{"formula": "wurtz-stannite Ag2CdGeS4", "xc": "r²SCAN", "average Bader volume of Ag [Å3]": 22.3, "average Bader volume of Cd [Å3]": 20.3, "average Bader volume of Ge [Å3]": 13.1, "average Bader volume of S [Å3]": 26.5}
{"formula": "Ti5Te4(110) grown on lanthanum monosulfide (100)", "xc": "r2SCAN+rVV10", "W_sep [J/m²]": 0.804, "shortest interatomic distance across the interface [Å]": 2.76, "V_CPD [eV]": 1.83}
{"formula": "MnRuPdAl", "sg": "F-43m", "xc": "r²SCAN", "CIE L*": 76, "colour parameter a*": -2, "b* coordinate in CIELAB colour space": 0.00, "colour coordinate C* (CIELAB)": 2}
{"formula": "WPt6Ag", "sg": "P4/mmm", "xc": "r²SCAN", "average Bader volume of W [Å3]": 12.3, "average Bader volume of Pt [Å3]": 16.2, "average Bader volume of Ag [Å3]": 13.9}